Q: What does r2SCAN meta-GGA give for YPd$_{9}$Al$_{2}$ [P4/mmm]?
A: The modulus of rigidity is 50.6 GPa, the elastic modulus is 138 GPa, the Poisson's ratio σ is 0.36, the crystallographic density D$_{x}$ is 9.88 g/cc, the bulk modulus is 162 GPa and the universal anisotropy factor A$_{U}$ is 1.6.